According to r2SCAN+rVV10, monoclinic CrO5Se (C2/c, #15) has an E_form of -1.26 eV/atom.